First-principles data

| crystal | symmetry | method | extinction ratio of the wire grid at 365 nm [dB] | transmission of the wire grid at 365 nm [%] |
|---|---|---|---|---|
| Sm6OsO12 | R-3 | Meep, on r²SCAN with the gap of HSE06 | 4.3 | 86 |
| HfVO4 | C2/m | Meep, on r²SCAN+U with the gap of HSE06 | 1.6 | 92 |